Calculated properties

Sr₂V₃O₉ in Cc, No. 9
functional: r2SCAN+U
unit-cell volume: 740.9 Å³
number of formula units Z: 4

Rb₃AuSe₂ in Ibam, No. 72
functional: DFT-PBE
unit cell volume (24 atoms): 1003 Å³

NbMoSe₄ in Pm, No. 6
functional: rVV10
cell volume V: 131.1 Å³
number of atoms in the cell: 6
volume per atom: 21.86 Å³

Hf₃Zr₄N₇ in Immm, No. 71
functional: DFT-PBE
unit cell volume (28 atoms): 334.3 Å³
volume per atom: 11.94 Å³

MnNi4Al3 in R-3m
functional: DFT-r2SCAN
cell volume V (hexagonal axes): 283.9 Å³
number of atoms in the cell: 24

Zn₂SbI in I-42d, No. 122
functional: r2SCAN+rVV10
unit cell volume: 485.1 Å³
number of atoms in the cell: 16

FeCr₂S₄ in Fd-3m, No. 227
functional: DFT-PBEsol
cell volume V (56 atoms): 911.7 Å³

2H-BaNiO₃
functional: PBEsol+U
conventional cell volume: 129.2 Å³
number of atoms in the cell: 10

AgBiO₃ in C2/m, No. 12
functional: DFT-r2SCAN
cell volume (20 atoms): 306.7 Å³
volume per atom: 15.34 Å³

InAlN₂ in P-6m2, No. 187
functional: DFT-r2SCAN
conventional cell volume: 50.45 Å³
number of formula units Z: 1

LiMgPtAl in F-43m, No. 216
functional: DFT-PBEsol
unit-cell volume (Z = 4): 236.6 Å³

CeAu₄ZnGa in P4₂/mmc, No. 131
functional: PET-OMat-S (machine-learned potential)
volume of the unit cell (Z = 2): 277.4 Å³

HfSnO₄ in Cmmm, No. 65
functional: DFT-r2SCAN
conventional cell volume (12 atoms): 147.2 Å³

Xe in Fmmm, No. 69
functional: PBEsol+D3
unit cell volume: 482.7 Å³
number of atoms in the cell: 8

SrS₂ in I4/mcm, No. 140
functional: r2SCAN+D3
volume of the conventional unit cell (Z = 4): 282.8 Å³

ordered LaGaTe₀.₅Se₁.₅ in Pm, No. 6
functional: r2SCAN+SOC
unit cell volume: 208.6 Å³
number of atoms in the cell: 8

Ag₂IBr in Amm2, No. 38
functional: DFT-PBEsol
unit-cell volume: 209.8 Å³
number of formula units Z: 2

CePaO₄ in R-3m, No. 166
functional: DFT-r2SCAN
volume of the unit cell (hexagonal axes): 249.3 Å³
number of atoms in the cell: 18
volume per atom: 13.85 Å³

LiBe2CdGe in P4/nmm
functional: DFT-PBE
cell volume V (10 atoms): 158.3 Å³

NiAs-type CuSn
functional: DFT-PBEsol
unit cell volume: 73.19 Å³
number of atoms in the cell: 4

Cr₂Os₇C in P-6m2, No. 187
functional: DFT-r2SCAN
cell volume V: 127.3 Å³
number of formula units Z: 1
volume per atom: 12.73 Å³

Ni₂TeO₆ in P312, No. 149
functional: DFT-PBE
volume of the conventional unit cell: 94.32 Å³
number of formula units Z: 1

Sr2MnZnO2Te2 in Cm
functional: DFT-HSE06
unit-cell volume: 384.6 Å³
number of formula units Z: 2

Sc₃CuSnSe₇ in P6₃, No. 173
functional: MACE-MPA-0 (machine-learned potential)
unit cell volume: 547.5 Å³
number of formula units Z: 2

antiperovskite Sr3PbO in Pm-3m
functional: DFT-PBE
unit cell volume (Z = 1): 144.7 Å³

PtTi₂Te₄ in P2₁/m, No. 11
functional: r2SCAN+rVV10
unit cell volume: 700.6 Å³
number of formula units Z: 4

ordered Ga₀.₂₅Al₀.₇₅P₀.₂₅As₀.₇₅ in R3m, No. 160
functional: DFT-PBE
volume of the unit cell (hexagonal axes): 549.2 Å³
number of atoms in the cell: 24

ordered ScBiTe₀.₂₅Se₀.₇₅ in I4mm, No. 107
functional: PET-MAD-S 1.6 (machine-learned potential)
unit cell volume (24 atoms): 614.3 Å³
volume per atom: 25.60 Å³

MoZr₂N₃ in P-3m1, No. 164
functional: DFT-PBE
unit-cell volume (Z = 1): 68.64 Å³
volume per atom: 11.44 Å³

Y₃ScP₄ in Cmmm, No. 65
functional: DFT-r2SCAN
unit-cell volume (Z = 2): 350.7 Å³

ordered MnAl₂.₅Ga₀.₅ in Pbam, No. 55
functional: DFT-HSE06
remark: not the ground state
unit-cell volume (16 atoms): 254.1 Å³
volume per atom: 15.88 Å³

SrCd2H6 in P-31m
functional: DFT-PBEsol
unit cell volume: 123.4 Å³
number of formula units Z: 1